Computed values

monoclinic BaTaP₂O₈ (space group C2/m)
functional: r2SCAN
modulus of rigidity: 31.7 GPa
Young's modulus E: 81.9 GPa
Poisson's ratio: 0.29
ρ: 4.81 g/cc
bulk modulus under hydrostatic loading: 57.2 GPa
universal anisotropy factor AU: 1.2

In5AlN5As (space group P3m1), neutral O interstitial, 36-atom cell
functional: optB88-vdW
theoretical occupied-unoccupied gap: 0.000 eV